First-principles data

Q: What does r2SCAN, with independent particles give for cubic W3TiN4 in No. 221?
A: The extinction coefficient k of the film at 248 nm is 1.29 and the film RI at 248 nm is 1.64.

Task: estimate the r2SCAN with the gap of HSE06, with independent particles result for tetragonal CdMg3Li8Si4Te16 in No. 81.
Answer: extinction coefficient k of the film at 248 nm 1.55 and film RI at 248 nm 2.77